Simulation summary

Q: What does r2SCAN give for MgMnCo2 (P4/mmm)?
A: The n(Mn 3d) per atom summed over filled states is 5.8, the mean energy of the filled manganese 3d states measured from the Fermi level is -2.40 eV, the n(Co 3d) per atom summed over filled states is 7.9 and the mean energy of the filled cobalt 3d states measured from the Fermi level is -1.97 eV.

Q: What does r²SCAN+U give for Ba3NiSb2O9 (P-3m1)?
A: The n(Sb 5p) per atom summed over filled states is 1.1, the Sb 5p-band center vs. VBM (occupied states) is -4.62 eV, the n(O 2p) per atom summed over filled states is 5.2 and the O 2p-band center vs. VBM (occupied states) is -1.93 eV.

Q: What does r²SCAN+U give for AgCoRuF6 (P-31c)?
A: The n(F 2p) per atom summed over filled states is 5.6 and the F 2p-band center vs. VBM (occupied states) is -5.59 eV.

Q: What does r2SCAN give for La8CoRhPt2 (P2/m)?
A: The n(Rh 4d) per atom summed over filled states is 8.3, the mean energy of the filled rhodium 4d states measured from the Fermi level is -2.85 eV, the n(Pt 5d) per atom summed over filled states is 8.8 and the mean energy of the filled platinum 5d states measured from the Fermi level is -3.94 eV.

Q: What does r²SCAN+U give for PbBi2NiO6 (R3)?
A: The n(Pb 6s) per atom summed over filled states is 1.0, the Pb 6s-band center vs. VBM (occupied states) is -7.42 eV, the n(Pb 6p) per atom summed over filled states is 0.9, the Pb 6p-band center vs. VBM (occupied states) is -3.98 eV, the n(Bi 6s) per atom summed over filled states is 1.8 and the Bi 6s-band center vs. VBM (occupied states) is -8.34 eV.

Q: What does r2SCAN give for Rb3YF6 (Fm-3m)?
A: The n(Rb 4p) per atom summed over filled states is 6.0, the Rb 4p-band center vs. VBM (occupied states) is -7.25 eV, the n(Y 4d) per atom summed over filled states is 1.1, the Y 4d-band center vs. VBM (occupied states) is -1.20 eV, the n(F 2p) per atom summed over filled states is 5.7 and the F 2p-band center vs. VBM (occupied states) is -0.60 eV.

Task: estimate the r2SCAN result for Na2PtCl6 (P2_1/c).
Answer: n(Pt 5d) per atom summed over filled states 8.0, Pt 5d-band center vs. VBM (occupied states) -3.38 eV, n(Cl 3p) per atom summed over filled states 5.4 and Cl 3p-band center vs. VBM (occupied states) -1.85 eV

Q: What does r2SCAN give for CaBi2RhO6 (P2_1/c)?
A: The n(O 2p) per atom summed over filled states is 5.0 and the mean energy of the filled oxygen 2p states measured from the Fermi level is -3.57 eV.

Q: What does r2SCAN give for Hf3ZrN (Cm)?
A: The n(Hf 5d) per atom summed over filled states is 2.8, the mean energy of the filled hafnium 5d states measured from the Fermi level is -1.84 eV, the n(Zr 4d) per atom summed over filled states is 3.0, the mean energy of the filled zirconium 4d states measured from the Fermi level is -1.36 eV, the n(N 2p) per atom summed over filled states is 4.1 and the mean energy of the filled nitrogen 2p states measured from the Fermi level is -5.13 eV.

Task: estimate the r²SCAN+rVV10 result for C6H10N6O4 (P-1).
Answer: n(C 2p) per atom summed over filled states 2.0, C 2p-band center vs. VBM (occupied states) -5.94 eV, n(H 1s) per atom summed over filled states 0.5, H 1s-band center vs. VBM (occupied states) -7.07 eV, n(O 2p) per atom summed over filled states 4.7 and O 2p-band center vs. VBM (occupied states) -3.41 eV

Task: estimate the r2SCAN result for double perovskite Ba2ZnWO6.
Answer: n(O 2p) per atom summed over filled states 5.1 and O 2p-band center vs. VBM (occupied states) -1.99 eV

Q: What does r2SCAN give for Ni3Rh2Se8 (C2/m)?
A: The n(Ni 3d) per atom summed over filled states is 8.6, the mean energy of the filled nickel 3d states measured from the Fermi level is -2.63 eV, the n(Rh 4d) per atom summed over filled states is 8.0, the mean energy of the filled rhodium 4d states measured from the Fermi level is -2.93 eV, the n(Se 4p) per atom summed over filled states is 4.3 and the mean energy of the filled selenium 4p states measured from the Fermi level is -3.80 eV.

Task: estimate the r2SCAN result for FeNi2PtN (P4/mmm).
Answer: n(Fe 3d) per atom summed over filled states 6.4, mean energy of the filled iron 3d states measured from the Fermi level -3.78 eV, n(Ni 3d) per atom summed over filled states 8.7, mean energy of the filled nickel 3d states measured from the Fermi level -2.08 eV, n(Pt 5d) per atom summed over filled states 9.1 and mean energy of the filled platinum 5d states measured from the Fermi level -3.28 eV

Q: What does r2SCAN give for ScTiSi (P-62m)?
A: The n(Sc 3d) per atom summed over filled states is 1.9, the mean energy of the filled scandium 3d states measured from the Fermi level is -1.47 eV, the n(Ti 3d) per atom summed over filled states is 2.9, the mean energy of the filled titanium 3d states measured from the Fermi level is -1.33 eV, the n(Si 3p) per atom summed over filled states is 3.4 and the mean energy of the filled silicon 3p states measured from the Fermi level is -2.53 eV.

Task: estimate the r2SCAN result for CsHPO3F (P-1).
Answer: n(O 2p) per atom summed over filled states 5.0, O 2p-band center vs. VBM (occupied states) -2.29 eV, n(F 2p) per atom summed over filled states 5.6 and F 2p-band center vs. VBM (occupied states) -4.83 eV

Q: What does r2SCAN give for Ba2Cu6GaAl (R-3m)?
A: The n(Ga 4p) per atom summed over filled states is 3.1, the mean energy of the filled gallium 4p states measured from the Fermi level is -2.40 eV, the n(Al 3p) per atom summed over filled states is 3.1 and the mean energy of the filled aluminum 3p states measured from the Fermi level is -2.70 eV.

Task: estimate the r2SCAN result for LaAgSi2 (Cmcm).
Answer: n(La 5d) per atom summed over filled states 2.3, mean energy of the filled lanthanum 5d states measured from the Fermi level -2.65 eV, n(La 4f) per atom summed over filled states 0.2, mean energy of the filled lanthanum 4f states measured from the Fermi level -1.87 eV, n(Ag 4d) per atom summed over filled states 9.7 and mean energy of the filled silver 4d states measured from the Fermi level -5.62 eV

Task: estimate the r2SCAN result for MnFePd4Ga2 (P4/mmm).
Answer: n(Mn 3d) per atom summed over filled states 5.4, mean energy of the filled manganese 3d states measured from the Fermi level -3.40 eV, n(Fe 3d) per atom summed over filled states 6.5, mean energy of the filled iron 3d states measured from the Fermi level -3.59 eV, n(Pd 4d) per atom summed over filled states 9.3 and mean energy of the filled palladium 4d states measured from the Fermi level -3.67 eV

Task: estimate the r²SCAN+rVV10 result for Pb3(BO3)2 (C2/m).
Answer: n(O 2p) per atom summed over filled states 4.9 and O 2p-band center vs. VBM (occupied states) -3.03 eV

Q: What does r2SCAN give for Rb2TlZn2F7 (I4/mmm)?
A: The n(Zn 3d) per atom summed over filled states is 10, the Zn 3d-band center vs. VBM (occupied states) is -3.78 eV, the n(F 2p) per atom summed over filled states is 5.8 and the F 2p-band center vs. VBM (occupied states) is -2.83 eV.

Q: What does r2SCAN give for Zr10Bi3Sb3 (P-62m)?
A: The n(Sb 5s) per atom summed over filled states is 1.5, the mean energy of the filled antimony 5s states measured from the Fermi level is -10.45 eV, the n(Sb 5p) per atom summed over filled states is 3.6 and the mean energy of the filled antimony 5p states measured from the Fermi level is -3.90 eV.

Task: estimate the r2SCAN result for RhPdPt14 (Amm2).
Answer: n(Rh 4d) per atom summed over filled states 8.1, mean energy of the filled rhodium 4d states measured from the Fermi level -2.73 eV, n(Pd 4d) per atom summed over filled states 9.2, mean energy of the filled palladium 4d states measured from the Fermi level -2.96 eV, n(Pt 5d) per atom summed over filled states 8.9 and mean energy of the filled platinum 5d states measured from the Fermi level -3.40 eV

Q: What does r2SCAN give for HfNi9Sn2 (P4/mmm)?
A: The n(Hf 5d) per atom summed over filled states is 3.3, the mean energy of the filled hafnium 5d states measured from the Fermi level is -3.08 eV, the n(Ni 3d) per atom summed over filled states is 8.9, the mean energy of the filled nickel 3d states measured from the Fermi level is -1.80 eV, the n(Sn 5s) per atom summed over filled states is 1.5 and the mean energy of the filled tin 5s states measured from the Fermi level is -8.57 eV.

Q: What does r2SCAN give for CaIrIn3 (Pnma)?
A: The n(Ir 5d) per atom summed over filled states is 8.2, the mean energy of the filled iridium 5d states measured from the Fermi level is -2.38 eV, the n(In 5s) per atom summed over filled states is 1.2, the mean energy of the filled indium 5s states measured from the Fermi level is -5.64 eV, the n(In 5p) per atom summed over filled states is 2.2 and the mean energy of the filled indium 5p states measured from the Fermi level is -2.99 eV.

Q: What does r²SCAN+rVV10 give for Cs2Mn3S4 (Ibam)?
A: The n(Cs 5p) per atom summed over filled states is 6.0, the Cs 5p-band center vs. VBM (occupied states) is -8.45 eV, the n(Mn 3d) per atom summed over filled states is 5.4, the Mn 3d-band center vs. VBM (occupied states) is -2.39 eV, the n(S 3p) per atom summed over filled states is 5.1 and the S 3p-band center vs. VBM (occupied states) is -2.65 eV.

Task: estimate the r²SCAN+rVV10 result for Rb4HgBr6 (R-3c).
Answer: n(Rb 4p) per atom summed over filled states 6.0, Rb 4p-band center vs. VBM (occupied states) -9.25 eV, n(Hg 5d) per atom summed over filled states 10, Hg 5d-band center vs. VBM (occupied states) -5.33 eV, n(Br 4p) per atom summed over filled states 5.7 and Br 4p-band center vs. VBM (occupied states) -1.08 eV

Task: estimate the r²SCAN+rVV10 result for MgB12H12 (Cc).
Answer: n(B 2p) per atom summed over filled states 2.5, B 2p-band center vs. VBM (occupied states) -2.70 eV, n(H 1s) per atom summed over filled states 1.0 and H 1s-band center vs. VBM (occupied states) -2.87 eV

Task: estimate the r²SCAN+rVV10 result for C18H10Br2Cl4N2 (P21/c).
Answer: n(C 2p) per atom summed over filled states 2.7, C 2p-band center vs. VBM (occupied states) -5.62 eV, n(H 1s) per atom summed over filled states 0.6, H 1s-band center vs. VBM (occupied states) -6.68 eV, n(N 2p) per atom summed over filled states 3.7 and N 2p-band center vs. VBM (occupied states) -6.20 eV

Q: What does r2SCAN give for SrAuZn2Sn (I4mm)?
A: The n(Sn 5p) per atom summed over filled states is 3.9 and the mean energy of the filled tin 5p states measured from the Fermi level is -2.44 eV.

Q: What does r²SCAN+rVV10 give for C8H12N2O2 (P2_1/c)?
A: The n(C 2p) per atom summed over filled states is 2.8, the C 2p-band center vs. VBM (occupied states) is -5.54 eV, the n(H 1s) per atom summed over filled states is 0.6, the H 1s-band center vs. VBM (occupied states) is -5.36 eV, the n(O 2p) per atom summed over filled states is 4.5 and the O 2p-band center vs. VBM (occupied states) is -2.89 eV.

Task: estimate the r²SCAN+U result for Ba2PaWO6 (Fm-3m).
Answer: n(W 5d) per atom summed over filled states 3.9, W 5d-band center vs. VBM (occupied states) -3.28 eV, n(O 2p) per atom summed over filled states 4.9 and O 2p-band center vs. VBM (occupied states) -4.53 eV

Q: What does r²SCAN+U give for Rb4NaPu3O12 (C2/m)?
A: The n(Rb 4p) per atom summed over filled states is 5.9, the Rb 4p-band center vs. VBM (occupied states) is -9.34 eV, the n(Pu 6d) per atom summed over filled states is 1.7, the Pu 6d-band center vs. VBM (occupied states) is -3.62 eV, the n(Pu 5f) per atom summed over filled states is 4.8 and the Pu 5f-band center vs. VBM (occupied states) is -2.23 eV.